{"formula": "LiHoGe", "sg": "P-62m", "xc": "r2SCAN", "entropy of lattice vibrations at 50 K [J/(mol K)]": 10.5, "entropy of lattice vibrations at 100 K [J/(mol K)]": 32.7, "entropy of lattice vibrations at 200 K [J/(mol K)]": 68.7, "entropy of lattice vibrations at 298 K [J/(mol K)]": 94.5, "entropy of lattice vibrations at 600 K [J/(mol K)]": 144.0, "entropy of lattice vibrations at 1000 K [J/(mol K)]": 181.8}
{"formula": "AuAl with Pb on 6 of 12 Al sites", "xc": "r2SCAN", "remark": "it fails the test of stability", "relative volume of formation [%]": 2.72, "heat of formation [eV/atom]": -0.2245, "energy above the convex hull of competing phases [eV/atom]": 0.0265}